Simulation summary

Task: estimate the MEAM (force field) result for Co3 Ni1 (P6_3/mmc, #194).
Answer: unit-cell volume 88.28 Å³, number of formula units Z 2 and volume per atom 11.04 Å³

Task: estimate the r2SCAN+D3(BJ) result for HfTaS2Se2 (Cm).
Answer: unit cell volume 264.2 Å³ and number of formula units Z 2

Task: estimate the mBEEF result for Ag1 Ga2 Li1 S4 (I-42m, #121).
Answer: unit-cell volume 332.7 Å³ and number of formula units Z 2

Q: What does PBE give for CeN (Fm-3m)?
A: The unit cell volume (Z = 4) is 128.9 Å³.

Q: What does HSE06 give for FeB-type MnB (Pnma, #62) (remark: doubtful)?
A: The unit cell volume (8 atoms) is 74.42 Å³.

Q: What does LDA give for Al1 Mg2 Ti1 (P4/mmm, #123)?
A: The unit cell volume (4 atoms) is 70.81 Å³.

Q: What does r2SCAN give for layered perovskite Sr2TiO4?
A: The volume of the unit cell is 190.3 Å³ and the number of formula units Z is 2.

Task: estimate the PBE0 result for C11H9O10 (P-3, #147).
Answer: volume of the conventional unit cell 818.4 Å³ and number of atoms in the cell 60

Q: What does HSE06 give for Al2 Ga1 In1 La1 (Cmcm, #63)?
A: The volume of the unit cell (Z = 4) is 447.5 Å³.

Task: estimate the rev-vdW-DF2 result for Hg3 O4 S3 (R3m, #160).
Answer: conventional cell volume (hexagonal axes) 834.0 Å³ and number of atoms in the cell 30

Task: estimate the r2SCAN result for CaBi2HfO6 (R3).
Answer: volume of the conventional unit cell (hexagonal axes, Z = 3) 449.4 Å³

Task: estimate the PBEsol result for Cl1 I1 O4 Pb2 Sb2 (Amm2, #38).
Answer: volume of the conventional unit cell 402.0 Å³, number of formula units Z 2 and volume per atom 20.10 Å³

Task: estimate the LAK result for Au1 Th1 (Cmcm, #63).
Answer: cell volume V (8 atoms) 220.0 Å³ and volume per atom 27.50 Å³

Task: estimate the r2SCAN result for SbBN2 (R3m).
Answer: volume of the unit cell (hexagonal axes, Z = 3) 127.7 Å³

Q: What does EAM (force field) give for TiWNiAl5 (P2) (remark: doubtful: it relaxed to a cell whose proportions differ from the given one's by over 8%)?
A: The unit-cell volume is 128.6 Å³ and the number of formula units Z is 1.

Task: estimate the r2SCAN result for Rh5Pd3Sn2 (R-3m).
Answer: unit cell volume (hexagonal axes) 911.4 Å³ and number of formula units Z 6